formula; space group; method; result
Nb2MoSi2; P4/mbm, #127; r2SCAN meta-GGA; "elastic stiffness C11 396 GPa; elastic stiffness C12 141 GPa; elastic stiffness C13 145 GPa; elastic stiffness C33 310 GPa; elastic stiffness C44 155 GPa; elastic stiffness C66 132 GPa"
Ca11Mn2N10; Cm, #8; r2SCAN meta-GGA; "elastic stiffness C11 124 GPa; elastic stiffness C12 27.5 GPa; elastic stiffness C13 33.3 GPa; elastic stiffness C22 111 GPa; elastic stiffness C23 37.7 GPa; elastic stiffness C33 124 GPa"
MgH4C4O6; C2/c; r2SCAN meta-GGA; "elastic stiffness C44 23.8 GPa; elastic stiffness C55 24.6 GPa; elastic stiffness C66 25.9 GPa; elastic stiffness C15 -13.8 GPa; elastic stiffness C25 -15.2 GPa; elastic stiffness C35 -4.7 GPa"
K3NaBe2F8; P-3m1, #164; r2SCAN meta-GGA; "elastic stiffness C11 72.4 GPa; elastic stiffness C12 23.1 GPa; elastic stiffness C13 19.0 GPa; elastic stiffness C33 85.5 GPa; elastic stiffness C44 19.1 GPa; elastic stiffness C14 -6.1 GPa"
C13H15ClN2O; P21; r²SCAN+rVV10; "elastic stiffness C11 39.6 GPa; elastic stiffness C12 9.2 GPa; elastic stiffness C13 5.9 GPa; elastic stiffness C22 25.2 GPa; elastic stiffness C23 5.2 GPa; elastic stiffness C33 24.0 GPa"
C10H14B2Cl4MnN2O4; P-1; r²SCAN+rVV10; "elastic stiffness C45 11.8 GPa; elastic stiffness C46 -6.1 GPa; elastic stiffness C56 -3.1 GPa"
Tm(OH)2Cl; P2_1/m, #11; r²SCAN+rVV10; elastic stiffness C46 5.5 GPa
Ba8Ag; I4/mmm, #139; r2SCAN meta-GGA; "elastic stiffness C11 12.6 GPa; elastic stiffness C12 6.2 GPa; elastic stiffness C13 6.8 GPa; elastic stiffness C33 18.4 GPa; elastic stiffness C44 6.8 GPa; elastic stiffness C66 7.2 GPa"
AgZn2; C2/m, #12; r2SCAN meta-GGA; "elastic stiffness C44 37.1 GPa; elastic stiffness C55 37.7 GPa; elastic stiffness C66 41.4 GPa; elastic stiffness C15 -10.6 GPa; elastic stiffness C25 0.5 GPa; elastic stiffness C35 -5.6 GPa"
Ti2Mo5; R-3m, #166; r2SCAN meta-GGA; "elastic stiffness C11 307 GPa; elastic stiffness C12 174 GPa; elastic stiffness C13 176 GPa; elastic stiffness C33 315 GPa; elastic stiffness C44 96.8 GPa; elastic stiffness C14 -29.2 GPa"
Sc4Hf3NbN8; R-3m, #166; r2SCAN meta-GGA; "elastic stiffness C11 491 GPa; elastic stiffness C12 121 GPa; elastic stiffness C13 135 GPa; elastic stiffness C33 477 GPa; elastic stiffness C44 191 GPa; elastic stiffness C14 -15.8 GPa"
Nd2Cu(SO4)2(TeO3)2; P-1, #2; r2SCAN meta-GGA; "elastic stiffness C44 30.9 GPa; elastic stiffness C55 43.1 GPa; elastic stiffness C66 26.5 GPa; elastic stiffness C14 9.7 GPa; elastic stiffness C15 -1.2 GPa; elastic stiffness C16 11.3 GPa"
Mn4Rh2As3; Amm2; r2SCAN meta-GGA; "elastic stiffness C11 158 GPa; elastic stiffness C12 86.9 GPa; elastic stiffness C13 67.0 GPa; elastic stiffness C22 216 GPa; elastic stiffness C23 85.8 GPa; elastic stiffness C33 172 GPa"
V-phase Nb4Ni4Si7; -; r2SCAN meta-GGA; "elastic stiffness C11 389 GPa; elastic stiffness C12 134 GPa; elastic stiffness C13 121 GPa; elastic stiffness C33 369 GPa; elastic stiffness C44 105 GPa; elastic stiffness C66 133 GPa"
CuNb(PO4)2; P21/m; r2SCAN meta-GGA; "elastic stiffness C44 32.0 GPa; elastic stiffness C55 31.4 GPa; elastic stiffness C66 16.3 GPa; elastic stiffness C15 -4.7 GPa; elastic stiffness C25 -7.6 GPa; elastic stiffness C35 11.9 GPa"
Cs2ZnCl4; Pnma; r²SCAN+rVV10; "elastic stiffness C11 31.7 GPa; elastic stiffness C12 11.1 GPa; elastic stiffness C13 10.5 GPa; elastic stiffness C22 30.0 GPa; elastic stiffness C23 8.9 GPa; elastic stiffness C33 26.4 GPa"
Sc2RhPdGa4; Amm2; r2SCAN meta-GGA; "elastic stiffness C44 28.6 GPa; elastic stiffness C55 63.0 GPa; elastic stiffness C66 80.6 GPa"
Y4CuS3; Cmmm; r2SCAN meta-GGA; "elastic stiffness C44 30.7 GPa; elastic stiffness C55 73.9 GPa; elastic stiffness C66 32.3 GPa"
La8Sn3Sb3; C2, #5; r²SCAN+rVV10; "elastic stiffness C44 24.0 GPa; elastic stiffness C55 36.1 GPa; elastic stiffness C66 23.7 GPa; elastic stiffness C15 1.1 GPa; elastic stiffness C25 0.8 GPa; elastic stiffness C35 1.1 GPa"
AgGa5Te8; P-42m, #111; r²SCAN+rVV10; "elastic stiffness C11 55.2 GPa; elastic stiffness C12 34.8 GPa; elastic stiffness C13 24.4 GPa; elastic stiffness C33 47.5 GPa; elastic stiffness C44 20.5 GPa; elastic stiffness C66 32.7 GPa"
LaCu4Ga6; P-6m2, #187; r2SCAN meta-GGA; "elastic stiffness C11 144 GPa; elastic stiffness C12 81.6 GPa; elastic stiffness C13 69.3 GPa; elastic stiffness C33 160 GPa; elastic stiffness C44 49.2 GPa"
Zn2AlTe4; P-42m; r²SCAN+rVV10; "elastic stiffness C11 42.1 GPa; elastic stiffness C12 38.8 GPa; elastic stiffness C13 31.7 GPa; elastic stiffness C33 50.3 GPa; elastic stiffness C44 7.8 GPa; elastic stiffness C66 20.6 GPa"
La8Sn5As; I-4, #82; r2SCAN meta-GGA; elastic stiffness C16 -3.3 GPa
TmRh3C; Pm-3m; r2SCAN meta-GGA; "elastic stiffness C11 346 GPa; elastic stiffness C12 159 GPa; elastic stiffness C44 84.3 GPa"